NaV4Cr3O12 (P1) by PBE+U (remark: another spin order may be lower) → magnetic moment 15.0 μB/formula unit
C9H15CoNO7P2 (Cc) by r²SCAN+rVV10 → net moment 0.00 μB/formula unit
MgP2 (P21/c, #14) by r2SCAN → magnetic moment 0.00 μB/formula unit
Ac2AlVO6 (Fm-3m) by HSE06 → total spin moment per formula unit 0.00 μB
senarmontite (Sb2O3) by r2SCAN → net magnetisation per formula unit 0.00 Bohr magnetons
tau-MnAl (P4/mmm) by AM05 (remark: other calculations of this phase find no net moment) → net magnetic moment 2.26 μB per formula unit
Rh2InSn3 (Cmmm, #65) by r2SCAN → M_tot 0.00 μB per formula unit
LaMgPb (I4/mmm, #139) by r2SCAN → total spin moment 0.00 μB per formula unit
Si(BO3)Cl (R-3, #148) by optB86b-vdW → magnetic moment per formula unit 0.00 μB
Ba2FeTiO6 (R-3m, #166) by r²SCAN+U → total magnetic moment 0.00 μB/formula unit
Cr2BiCo3O8 (R-3m, #166) by PBE+U (remark: another spin order may be lower) → magnetic moment 4.00 μB per formula unit
BaNbVO6 (Pc) by r2SCAN → total spin moment 0.00 μB/formula unit
CrFeP2O8 (P21/m, #11) by r2SCAN (remark: other calculations of this phase find no net moment) → total magnetic moment 2.00 μB per formula unit
ScCo2 (Fd-3m) by PBE → M_tot 1.79 μB per formula unit
GeS2 (Pmc21) by r²SCAN+rVV10 → net magnetic moment 0.00 μB per formula unit
antiperovskite Fe3GaN (Pm-3m) by PBEsol → total magnetic moment 5.03 μB/formula unit
Sc6InGa (Fm-3m) by r2SCAN → magnetic moment 3.82 μB per formula unit
Pt3SnO8 (Pm) by r2SCAN → magnetic moment 0.00 μB per formula unit
chalcopyrite ZnGeN2 by r²SCAN+rVV10 → total spin moment 0.00 μB per formula unit
Fe4B3 (C2/c, #15) by PBEsol → net moment 6.17 μB/formula unit
KBaHg2Pb2 (P-6m2, #187) by PBE → magnetic moment 0.00 μB per formula unit
MnNb2S4 (Pnnm, #58) by HSE06+D3 → total magnetic moment 0.00 μB/formula unit
RuI3 (P-31m, #162) by r²SCAN+rVV10 (remark: another spin order may be lower) → net magnetic moment 0.99 μB/formula unit
Mn2Si2O7 (C2/m) by r²SCAN+U → M_tot 0.00 μB per formula unit
NbNi14Al (P4/mmm, #123) by r2SCAN → magnetic moment per formula unit 6.41 μB
Sr5Hg7Ti12O36 (P-1, #2) by r2SCAN → total magnetic moment 0.00 μB/formula unit
Ru2AuAl3 (P4/mmm) by r2SCAN → net magnetic moment 0.00 μB/formula unit
K2Cu7ZnS6 (Cmm2, #35) by r2SCAN → total spin moment 0.00 μB/formula unit
Sr2TiRuO6 (I4/m) by r²SCAN+rVV10 → total spin moment per formula unit 2.0 μB
GdAgCl4 (Pbcn, #60) by PBE+U (remark: another spin order may be lower) → magnetic moment 7.00 μB/formula unit
AgReO4 (I41/a, #88) by HSE06 → total magnetic moment 0.00 μB per formula unit
PbUO4 (Cmmm, #65) by r2SCAN → total spin moment per formula unit 0.00 μB